DFT results

Crystal & Space group & Theory & E$_{f}$ [eV/atom] \\
\hline
ZrPtGe & F-43m & GGA-PBEsol & -1.04 \\